AMSET without the carriers' screening of phonons (r2SCAN's bands fitted to HSE06's, with spin-orbit coupling) gives Ag2AuGe2Si3P6 in Cm an AMSET-predicted Seebeck coefficient α at n$_{h}$ = 10¹⁹ cm⁻³ and T = 900 K of 482 μV/K, a polar optical phonon scattering rate of holes in the pure crystal at 900 K of 46.4 per ps and a ratio of POP to total scattering rate for holes in the pristine crystal at T = 900 K of 76 %.
AMSET without the carriers' screening of phonons (r2SCAN's bands fitted to HSE06's, with spin-orbit coupling) gives Zr$_{7}$I$_{6}$Br$_{8}$ in #146 (temperature: 900, bands: hse06, carriers: holes, doping: 19) an AMSET-predicted Seebeck coefficient α at n$_{h}$ = 10¹⁹ cm⁻³ and T = 900 K of 440 μV/K, a maximum p-type power factor at 900 K from AMSET of 29.6 μW/(cm K²), a maximum p-type power factor along the best axis at 900 K from AMSET of 43.9 μW/(cm K²), an AMSET p-type PF_best/PF_worst at 900 K and the optimal doping for the best axis of 41.8 and a ZT_max (p-type, T = 900 K, κ$_{ph}$ assumed) of 1.94.